Simulation summary

## tetragonal Na3PS4 [P-421c]
DFT (r2SCAN) results
ΔHf: -1.06 eV atom⁻¹

## VCuSi2 [P4/nmm]
DFT (r2SCAN) results
ΔHf: -0.32 eV atom⁻¹

## Pt3Te8 [R-3, #148]
DFT-PBEsol results
ΔHf: -0.28 eV atom⁻¹

## IrRh2Co3Ni2 [C2/m, #12]
MACE-MPA-0 (machine-learned potential) results
ΔHf: 0.05 eV atom⁻¹

## Ru5CuGa6 [Immm]
DFT (r2SCAN) results
ΔHf: -0.34 eV atom⁻¹

## NaIn7As6Te2 [P-4m2]
DFT (r2SCAN) results
ΔHf: -0.47 eV atom⁻¹

## ZnBeTe2 [Cm, #8]
r2SCAN+rVV10 results
ΔHf: -0.48 eV atom⁻¹

## LaCrF6 [Fm-3m, #225]
r2SCAN+U results
ΔHf: -3.70 eV atom⁻¹

## RhSbS [Pbca, #61]
DFT (r2SCAN) results
ΔHf: -0.67 eV atom⁻¹

## Bi2Ge3O9 [P63/m]
vdW-DF2 results
ΔHf: -1.61 eV atom⁻¹

## In2CoAu3Sn3 [P3m1, #156]
hybrid DFT (HSE06) results
remark: not the ground state
ΔHf: -0.11 eV atom⁻¹

## YPt8Sb2 [C2/m, #12]
DFT (r2SCAN) results
ΔHf: -0.51 eV atom⁻¹